Compound & Symmetry & Functional & Result \\
\hline
Sc$_{4}$C$_{3}$ & I$\bar{4}$3d, cubic & r2SCAN+SOC & VB split-off energy 0.011 eV; valence-band spin splitting 0.00 meV; conduction-band spin splitting 0.00 meV \\
wurtz-stannite GaCd$_{2}$AgSe$_{4}$ & - & r2SCAN+SOC & VB split-off energy 0.26 eV; valence-band spin splitting 0.00 meV; α (VB spin splitting) 0.18 eV Å; conduction-band spin splitting 0.00 meV; spin-splitting coefficient α$_{CB}$ 0.07 eV Å \\
Mg$_{2}$CaSbAs & P3m1, trigonal & r2SCAN+SOC & VB split-off energy 0.52 eV; valence-band spin splitting 0.00 meV; conduction-band spin splitting 0.00 meV; spin-splitting coefficient α$_{CB}$ 0.06 eV Å \\
ordered ZnSe$_{0.5}$S$_{0.5}$ & P$\bar{4}$m2, tetragonal & r2SCAN+SOC & VB split-off energy 0.23 eV; valence-band spin splitting 0.00 meV; conduction-band spin splitting 0.00 meV \\